First-principles data

compound  symmetry  theory  result
hexagonal NaC3O3N3H3Cl  No. 194  DFT (r2SCAN)  nearest neighbours (N–H) 1.04 Å; nearest neighbours (C–O) 1.23 Å; nearest neighbours (H–Cl) 2.06 Å; nearest neighbours (Na–O) 2.41 Å
tetragonal TaNi6Zn  No. 123  DFT (r2SCAN)  nearest neighbours (Ni–Ni) 2.50 Å; nearest neighbours (Ni–Zn) 2.50 Å; nearest neighbours (Ta–Ni) 2.54 Å
triclinic TlCdFe2Br8  No. 1  r²SCAN+U+rVV10  nearest neighbours (Fe–Br) 2.32 Å; nearest neighbours (Cd–Br) 2.67 Å; nearest neighbours (Tl–Br) 3.16 Å
HfFeAs  P4/nmm  DFT (r2SCAN)  nearest neighbours (Fe–As) 2.52 Å; nearest neighbours (Hf–As) 2.72 Å
rhombohedral PmPuO4  No. 166  r²SCAN+U  nearest neighbours (Pu–O) 2.12 Å; nearest neighbours (Pm–O) 2.42 Å
monoclinic CaMgNbO4F  No. 15  DFT (r2SCAN)  nearest neighbours (Nb–O) 1.83 Å; nearest neighbours (Mg–F) 1.98 Å; nearest neighbours (Ca–F) 2.26 Å
PbAc2Br2  R-3m  r²SCAN+rVV10  nearest neighbours (Ac–Br) 3.23 Å; nearest neighbours (Pb–Ac) 3.33 Å
La2SnTe5  Pbam  r²SCAN+rVV10  nearest neighbours (Sn–Te) 2.96 Å; nearest neighbours (La–Te) 3.24 Å